{"formula": "SrMnO₂I", "sg": "Cmcm", "case": "temperature: 300, mass of: I, mass: 35.5", "xc": "Boltzmann equation in r²SCAN+U, with I's mass set to 35.5", "mean fractional linewidth ⟨Γ/ω⟩ at T = 300 K from the phonon BTE (r2SCAN+U, one element assigned a different mass) [%]": 1.78, "fraction of κ_L due to wave-like tunneling at 300 K from the r2SCAN+U Boltzmann transport equation with one element's atomic mass altered [%]": 4.14, "ratio of four-phonon to total scattering for heat-transporting modes at T = 300 K in an r2SCAN+U BTE calculation with the mass of one atomic species altered [%]": 10.2, "mean free path above which phonons carry half of the heat at 300 K (Boltzmann transport equation, r²SCAN+U, altered mass for one element) [nm]": 13.0}